| Compound | Symmetry | Method | Isochoric heat capacity (50 K) [J/(mol K)] | Isochoric heat capacity (100 K) [J/(mol K)] | Isochoric heat capacity (200 K) [J/(mol K)] | Isochoric heat capacity (298 K) [J/(mol K)] | Isochoric heat capacity (600 K) [J/(mol K)] | Isochoric heat capacity (1000 K) [J/(mol K)] | experimental value |
|---|---|---|---|---|---|---|---|---|---|
| TiF4 | Pnma, No. 62 | r2SCAN+rVV10 | 23.0 | 52.0 | 84.0 | 100.0 | 116.5 | 121.5 | heat capacity = 114.3 J/(mol K) (298.15 K) |
| Ti2Y2LiO5S2 | Immm, No. 71 | r2SCAN meta-GGA | 31 | 102 | 199 | 244 | 283 | 293 | - |
| Cr8GaZn3S16 | R3m, No. 160 | r2SCAN meta-GGA | 90 | 291 | 532 | 613 | 675 | 689 | - |
| B2 MgY | - | r2SCAN meta-GGA | 17.0 | 33.8 | 44.8 | 47.4 | 49.2 | 49.6 | - |